First-principles data

When tetragonal BaVO₃ [P4mm, #99] is calculated with r2SCAN+U, the net magnetic moment is 0.00 μB per formula unit.